| crystal | space group | method | result |
|---|---|---|---|
| SrRuO3 (monostrontium ruthenate) | Pnma | PET-OMat-S (machine-learned potential) | cell volume V (20 atoms) 248.8 Å³ |
| ZnCdSi2SbP3 | P1 | r2SCAN | unit-cell volume 176.1 Å³; number of formula units Z 1; volume per atom 22.01 Å³ |
| YNi | Cmcm | r2SCAN | cell volume 161.0 Å³; number of atoms in the cell 8; volume per atom 20.13 Å³ |
| ilmenite-type LiTaO3 | R-3 | PET-OMAD-S (machine-learned potential) | volume of the unit cell (hexagonal axes, Z = 6) 333.1 Å³; volume per atom 11.10 Å³ |
| MgSe2 | P-3m1 | rev-vdW-DF2 | unit cell volume (Z = 1) 67.56 Å³; volume per atom 22.52 Å³ |
| Sn2Si3Ge5 | C2 | PBEsol | unit cell volume 475.6 Å³; number of formula units Z 2 |
| PbCo2Fe | Fm-3m | HSE06 | volume of the conventional unit cell 230.8 Å³; number of atoms in the cell 16 |
| MgS (magnesium monosulfide) | P63mc | r2SCAN | volume of the unit cell (8 atoms) 180.6 Å³; volume per atom 22.58 Å³ |
| gray As | R-3m | PET-OMat-S+D3(BJ) (machine-learned potential) | unit cell volume (hexagonal axes) 126.8 Å³; number of atoms in the cell 6 |
| Eu2Zn5Al | Cmcm | PBE+U | volume of the conventional unit cell 697.3 Å³; number of atoms in the cell 32 |
| Hf2Cu2GaSiAs2 | P-4m2 | PET-OMat-S (machine-learned potential) | unit cell volume 130.2 Å³; number of formula units Z 1; volume per atom 16.28 Å³ |
| Zr3IrCu2Zn3 | P-62m | HSE06 | unit cell volume 147.6 Å³; number of formula units Z 1 |
| Cu2RbCl2I | P21/m | PBEsol | cell volume V 313.6 Å³; number of formula units Z 2; volume per atom 26.14 Å³ |
| ZnIr2Sr2 | P-3m1 | r2SCAN+rVV10 | unit cell volume 149.9 Å³; number of formula units Z 1; volume per atom 29.98 Å³ |
| Hf3SbN3 | C2/m | r2SCAN | volume of the conventional unit cell 464.5 Å³; number of atoms in the cell 28 |
| Ni6ZrSi6 | P6/mmm | GFN1-xTB (tight binding) | unit cell volume (Z = 1) 184.5 Å³ |
| Al4PAs2Sb | R3m | r2SCAN | unit cell volume (hexagonal axes) 571.1 Å³; number of formula units Z 3; volume per atom 23.80 Å³ |
| PdAsSe | Pbcn | HSE06+D3 | cell volume V 483.8 Å³; number of atoms in the cell 24 |
| KLiSnCl6 | P-31c | r2SCAN+rVV10 | cell volume (18 atoms) 488.5 Å³ |
| K3SbS4 | Cmc21 | LDA | conventional cell volume (32 atoms) 845.4 Å³; volume per atom 26.42 Å³ |
| InSbTe2Se | P21/m | rVV10 | cell volume V (Z = 2) 350.3 Å³ |
| GaInO3 | P63/mmc | LDA | cell volume 112.0 Å³; number of formula units Z 2; volume per atom 11.20 Å³ |
| C9H4BrN3S2 | P21/c | HSE06+D3 | cell volume 1034 Å³; number of atoms in the cell 76 |
| In2Zn2MgO6 | R3m | HSE06 | cell volume V (hexagonal axes, Z = 3) 419.8 Å³ |